Calculated properties

## LiGaSn (space group P63mc, hexagonal)
DFT-PBE results
conventional cell volume: 261.1 Å³
number of formula units Z: 4
volume per atom: 21.76 Å³

## Cs2Li3At5 (space group C2/m)
DFT-r2SCAN results
conventional cell volume: 855.5 Å³
number of atoms in the cell: 20

## H2Si3CO5 (space group Fmm2, orthorhombic)
r2SCAN+rVV10 results
conventional cell volume (Z = 8): 1330 Å³
volume per atom: 15.11 Å³

## In2Ga2As3Sb (space group Pm)
DFT-PBEsol results
conventional cell volume: 214.0 Å³
number of formula units Z: 1

## Ba3Pt (space group Cmmm, orthorhombic)
DFT-r2SCAN results
conventional cell volume: 415.2 Å³
number of atoms in the cell: 8
volume per atom: 51.90 Å³

## Cs2Rb2KCuAs2 (space group R-3m, rhombohedral)
DFT-HSE06 results
conventional cell volume (hexagonal axes): 877.8 Å³
number of formula units Z: 3

## Mn2Sn3O8 (space group C2/m, monoclinic)
DFT-r2SCAN results
conventional cell volume: 336.4 Å³
number of formula units Z: 2

## Sr3Zn3Bi2AsH3 (space group R3, rhombohedral)
DFT-r2SCAN results
conventional cell volume (hexagonal axes, 36 atoms): 764.2 Å³

## ordered Al0.25Ga0.75Sb (space group P-43m, cubic)
DFT (LDA) results
conventional cell volume (8 atoms): 223.4 Å³

## Co3Ni2 (space group P4/mmm, tetragonal)
DFT-r2SCAN results
conventional cell volume (Z = 2): 106.7 Å³

## K2CaH4 (space group I4/mmm, tetragonal)
DFT-r2SCAN results
conventional cell volume: 273.9 Å³
number of atoms in the cell: 14

## LaPd4ThS8 (space group I-4, tetragonal)
r2SCAN+rVV10 results
conventional cell volume: 564.8 Å³
number of atoms in the cell: 28